| Compound | Symmetry | Theory | Result |
|---|---|---|---|
| Ni4ScZn | F-43m, cubic | hybrid DFT (HSE06) | unit cell volume 301.6 Å³; number of atoms in the cell 24 |
| CaTiO2S | P4/mmm | MACE-MPA-0 (machine-learned potential) | unit cell volume (5 atoms) 74.15 Å³; volume per atom 14.83 Å³ |
| GeHf2O8Zr | C2/m, monoclinic | DFT (PBEsol) | unit cell volume (Z = 2) 250.8 Å³ |
| Na3VTe4 | I-43m | DFT (r2SCAN) | unit cell volume (16 atoms) 495.8 Å³; volume per atom 30.99 Å³ |